{"formula": "rhombohedral ZnAlInO₄", "sg": "R3m", "xc": "r2SCAN", "cell volume (hexagonal axes) [Å³]": 234.7, "number of atoms in the cell": 21, "volume per atom [Å³]": 11.18}
{"formula": "Sr2CuO3", "sg": "Immm", "xc": "r2SCAN+rVV10", "volume of the unit cell [Å³]": 171.5, "number of atoms in the cell": 12}
{"formula": "tetragonal Cu₄Au", "sg": "I4/m", "xc": "HSE06", "unit cell volume (Z = 2) [Å³]": 131.9}
{"formula": "NiPtAgCuTi4", "sg": "Pmm2", "xc": "SOGGA", "unit cell volume [Å³]": 115.4, "number of formula units Z": 1}
{"formula": "BiSbSe2Te", "sg": "R3m", "xc": "LDA", "cell volume (hexagonal axes, Z = 3) [Å³]": 417.3}
{"formula": "orthorhombic In₂Sr₃Ge", "sg": "Cmcm", "xc": "r2SCAN+rVV10", "unit-cell volume [Å³]": 795.4, "number of atoms in the cell": 24}
{"formula": "orthorhombic NbZrHf₂O₈", "sg": "Pmm2", "xc": "WC", "unit cell volume [Å³]": 130.1, "number of formula units Z": 1}
{"formula": "La2HfTe4S", "sg": "Pbam", "xc": "r2SCAN+rVV10", "volume of the conventional unit cell (16 atoms) [Å³]": 469.9, "volume per atom [Å³]": 29.37}